At the PET-OMat-S (machine-learned potential) level, tetragonal CaN₂Sn (I4̄2d, no. 122) (remark: doubtful: it relaxed to a cell whose proportions differ from the given one's by over 8%) shows a unit cell volume of 265.6 Å³ and a number of formula units Z of 4.
According to PET-OMat-S (machine-learned potential), MnNbGe<sub>2</sub> (manganese niobium germanide) (P2<sub>1</sub>) has a unit cell volume (Z = 2) of 127.2 Å³.
According to DFT-r2SCAN, Mg<sub>2</sub>TiO<sub>4</sub> (magnesium orthotitanate) (Pbam) has a unit cell volume (14 atoms) of 142.7 Å³ and a volume per atom of 10.19 Å³.
According to DFT-r2SCAN, CsPd<sub>2</sub>F<sub>5</sub> (cesium palladium fluoride) (Imma) has a unit cell volume (Z = 4) of 550.4 Å³.
According to r²SCAN+rVV10, Li4InBr5 (P3m1) has a volume of the unit cell of 547.8 Å³ and a number of formula units Z of 2.
At the DFT-HSE06 level, intermetallic Al<sub>2</sub>Co (P4/mmm) shows a volume of the conventional unit cell (3 atoms) of 43.27 Å³.
According to DFT-r2SCAN, Sr<sub>3</sub>Pt<sub>4</sub>Ge<sub>2</sub> (strontium platinum germanide) (C2/m) has a cell volume of 420.1 Å³, a number of atoms in the cell of 18 and a volume per atom of 23.34 Å³.
According to DFT-r2SCAN, CN<sub>2</sub>O<sub>2</sub>Yb<sub>2</sub> (P-3m1) has a cell volume of 92.54 Å³, a number of atoms in the cell of 7 and a volume per atom of 13.22 Å³.
According to DFT-r2SCAN, SSe<sub>3</sub>Y<sub>4</sub> (I4/mmm) has a unit cell volume (16 atoms) of 371.5 Å³.
According to DFT-HSE06, Ca<sub>2</sub>GeO<sub>6</sub>Ti (P2<sub>1</sub>/c) has a volume of the unit cell of 213.6 Å³ and a number of formula units Z of 2.
At the DFT-r2SCAN level, intermetallic PdPtBe (P4/mmm) shows a cell volume of 150.2 Å³, a number of formula units Z of 4 and a volume per atom of 12.52 Å³.
According to DFT-r2SCAN, CN<sub>3</sub>Zr<sub>4</sub> (I4/mmm) has a unit cell volume of 197.1 Å³, a number of atoms in the cell of 16 and a volume per atom of 12.32 Å³.